Simulation summary

With r2SCAN with HSE06 band edges, we obtain for an O-for-P substitution (O_P) in ordered Ga0.2Al0.8P (Imm2) (Wyckoff position 4d (0, 0.1, 0.75), growth conditions most favorable for the defect) an E_f(q = +1, EF = E_VBM) of 1.02 eV and an E_f(q = -1, EF = E_VBM) of 4.41 eV.